Calculations on monoclinic Sc2Ge2S7 in C2/m with MACE-MPA-0 (machine-learned potential) yield a unit cell volume of 527.4 Å³ and a number of atoms in the cell of 22. With r²SCAN, we obtain for hexagonal TiRuGe in P-62m a unit cell volume of 134.4 Å³ and a number of formula units Z of 3. Calculations on hexagonal Sr2PrY2As4Br in P6_3/mmc with r2SCAN+rVV10 yield a unit cell volume (Z = 2) of 561.2 Å³ and a volume per atom of 28.06 Å³. Calculations on cubic LiCuZnMn3O8 in P2_13 with r2SCAN+U yield a unit cell volume (Z = 4) of 553.8 Å³ and a volume per atom of 9.890 Å³. Calculations on CsAuGa2 in Cmcm with r²SCAN yield a unit cell volume (Z = 4) of 465.0 Å³. Calculations on GaAlAs2 in P3m1 with GFN1-xTB (tight binding) yield a unit cell volume (4 atoms) of 91.18 Å³. With r2SCAN+D3(BJ), we obtain for SrRuTeO6 in P312 a unit cell volume of 126.1 Å³ and a number of atoms in the cell of 9. Calculations on Cu5Ga3Al2Se9S in C2 with r²SCAN yield a unit cell volume of 1710 Å³ and a number of atoms in the cell of 80. With r²SCAN, we obtain for orthorhombic Zr3PtS in Cmcm a unit cell volume of 396.2 Å³, a number of formula units Z of 4 and a volume per atom of 19.81 Å³. With HSE06, we obtain for orthorhombic ScIn3AlN5 in Imm2 a unit cell volume of 282.2 Å³ and a number of formula units Z of 2. Calculations on MgCuMo2O8 in P2 with GGA-PBEsol yield a unit cell volume (12 atoms) of 128.2 Å³ and a volume per atom of 10.68 Å³. With GGA-PBEsol, we obtain for tetragonal TiMoAu in P4/nmm a unit cell volume (6 atoms) of 95.26 Å³. Calculations on GeSeS in P21/c with r2SCAN+D4 yield a unit cell volume of 313.6 Å³ and a number of formula units Z of 4. Calculations on Co12NiPd3 in P-6m2 with EAM (force field) yield a unit cell volume (Z = 1) of 190.9 Å³ and a volume per atom of 11.93 Å³. With LDA, we obtain for tetragonal GaSb (gallium(III) antimonide) in P4_2/mnm a unit cell volume (8 atoms) of 234.9 Å³. Calculations on orthorhombic NiAgAl in Cmcm with AM05 yield a unit cell volume of 165.4 Å³ and a number of formula units Z of 4. With GGA-PBEsol, we obtain for SrCu2SiSSe3 in P1 a unit cell volume of 174.0 Å³ and a number of atoms in the cell of 8. With r²SCAN, we obtain for Zn4CO in P-3m1 a unit cell volume (Z = 2) of 150.2 Å³. With r²SCAN, we obtain for tetragonal ScPd6Sb in P4/mmm a unit cell volume (Z = 1) of 127.3 Å³ and a volume per atom of 15.91 Å³. Calculations on FeTa2O6 in Pbcn with r2SCAN+U yield a unit cell volume (Z = 4) of 418.3 Å³ and a volume per atom of 11.62 Å³. Calculations on monoclinic InSnI3 in C2/m with PET-MAD-S 1.6 (machine-learned potential) yield a unit cell volume (Z = 4) of 840.3 Å³. With HSE06, we obtain for Ti3N4 in Pnma a unit cell volume (28 atoms) of 275.2 Å³. With r²SCAN, we obtain for monoclinic Ga4Hf5O16 in C2/m a unit cell volume of 610.0 Å³, a number of formula units Z of 2 and a volume per atom of 12.20 Å³. Calculations on tetragonal BaSnZr2O6 in P4/mmm with GGA-PBEsol yield a unit cell volume (10 atoms) of 143.6 Å³. With GGA-PBEsol, we obtain for trigonal In2Al6As7Bi in P3m1 a unit cell volume of 401.6 Å³ and a number of atoms in the cell of 16. With OFR2, we obtain for zinc-blende gallium monophosphide a unit cell volume of 160.9 Å³ and a number of atoms in the cell of 8. Calculations on tetragonal YNb2Al4 in I4/mmm with mBEEF yield a unit cell volume of 256.4 Å³, a number of formula units Z of 2 and a volume per atom of 18.31 Å³. With vdW-DF-cx, we obtain for monoclinic Ta3SeS8 in P2_1/m a unit cell volume (24 atoms) of 443.5 Å³. With r²SCAN, we obtain for HgIn2S4 in I-4 a unit cell volume (14 atoms) of 366.5 Å³ and a volume per atom of 26.18 Å³. Calculations on tetragonal Zn4SbAs in P4mm with PET-MAD-S 1.6 (machine-learned potential) yield a unit cell volume of 113.0 Å³ and a number of formula units Z of 1. With HSE06, we obtain for monoclinic Mg5ZnSe6 in Cm a unit cell volume (Z = 2) of 620.0 Å³. With r²SCAN, we obtain for rhombohedral CaTi4Sn3O12 in R-3 a unit cell volume (hexagonal axes, 120 atoms) of 1854 Å³.